{"formula": "TlPb2CmTe4", "sg": "I4/mmm", "xc": "r2SCAN", "unit cell volume [Å³]": 560.2, "number of atoms in the cell": 16}
{"formula": "hcp Rh", "sg": "P6_3/mmc", "xc": "PBEsol", "unit cell volume (2 atoms) [Å³]": 26.98, "volume per atom [Å³]": 13.49}
{"formula": "orthorhombic Na4Au2CS", "sg": "Amm2", "xc": "PW91", "conventional cell volume [Å³]": 325.3, "number of atoms in the cell": 16}
{"formula": "trigonal Hf3SnSe8 (hafnium tin selenide)", "sg": "P-3m1", "xc": "PBE+D3(BJ)", "volume of the unit cell (12 atoms) [Å³]": 295.6}
{"formula": "rhombohedral Sr2NBr", "sg": "R-3m", "xc": "SevenNet-0 (machine-learned potential)", "cell volume V (hexagonal axes, Z = 3) [Å³]": 300.6}
{"formula": "orthorhombic Si2Se", "sg": "Cmcm", "xc": "r2SCAN+rVV10", "volume of the conventional unit cell (Z = 4) [Å³]": 274.1, "volume per atom [Å³]": 22.84}
{"formula": "Mn3Co", "sg": "P4/mmm", "xc": "PBEsol", "remark": "doubtful", "cell volume V (4 atoms) [Å³]": 44.05}
{"formula": "tetragonal CsTl2NbSe4 (cesium thallium niobium selenide)", "sg": "I-42m", "xc": "PBEsol", "unit-cell volume [Å³]": 519.9, "number of formula units Z": 2}
{"formula": "monoclinic CuP2 (copper phosphide)", "sg": "P2_1/c", "xc": "r2SCAN+rVV10", "unit-cell volume [Å³]": 189.7, "number of formula units Z": 4}
{"formula": "trigonal GaSbNP", "sg": "P3m1", "xc": "PBEsol", "unit cell volume [Å³]": 149.2, "number of formula units Z": 2}
{"formula": "K6PtTe2", "sg": "Fm-3m", "xc": "PBE", "volume of the conventional unit cell (36 atoms) [Å³]": 1482}
{"formula": "monoclinic Hg2OI", "sg": "C2/c", "xc": "r2SCAN", "cell volume V (Z = 8) [Å³]": 835.8, "volume per atom [Å³]": 26.12}
{"formula": "orthorhombic ZrNb5InSb (zirconium niobium indium antimonide)", "sg": "Pmm2", "xc": "r2SCAN+rVV10", "conventional cell volume [Å³]": 151.7, "number of atoms in the cell": 8}
{"formula": "Sr3TiO5", "sg": "I4/mcm", "xc": "PBEsol", "unit-cell volume [Å³]": 535.9, "number of formula units Z": 4, "volume per atom [Å³]": 14.89}
{"formula": "RbAlSiTe4", "sg": "I222", "xc": "r2SCAN+rVV10", "volume of the conventional unit cell [Å³]": 518.8, "number of formula units Z": 2}
{"formula": "trigonal MgCdHg2Se4 (magnesium cadmium mercury selenide)", "sg": "P3m1", "xc": "LDA", "unit cell volume [Å³]": 436.8, "number of formula units Z": 2}